DFT results

Task: estimate the r²SCAN result for La5YGe4 [#1] (remark: the magnetic order is undecided).
Answer: net magnetization 0.00 μ_B/atom

Task: estimate the r²SCAN result for rhombohedral HoOF.
Answer: number of electrons in occupied 5d states per Ho atom 1.1, band center ε_5d − E_VBM of occupied Ho states -2.58 eV, number of electrons in occupied 2p states per O atom 4.9, band center ε_2p − E_VBM of occupied O states -1.18 eV, number of electrons in occupied 2p states per F atom 5.6 and band center ε_2p − E_VBM of occupied F states -4.01 eV

Q: What does rev-vdW-DF2 give for neutral antisite Sn on the Se sublattice (Sn_Se) (site 3 of 8) in TiSn2PtSe8 [#1] (supercell size: 24 atoms)?
A: The electronic density of states near the Fermi level (within about 0.4 eV) is 0.304 states/eV per atom.

Q: What does r2SCAN+rVV10 shifted to the HSE06 gap give for C8H10N4O2 [#14]?
A: The refractive index (589 nm, 37° from c) is 1.69, the n (E ∥ b, λ = 589 nm) is 1.94 and the refractive index at 589 nm for light polarized at 17° to a is 2.20.